First-principles data

RbPbCl3 (space group R-3, rhombohedral) was studied in HSE06, where its cell volume V (hexagonal axes, Z = 6) equals 1116 Å³.